Calculated properties

## monoclinic Li4PdSbO6 (C2)
DFT-r2SCAN results
magnetic moment: 0.0 μB per atom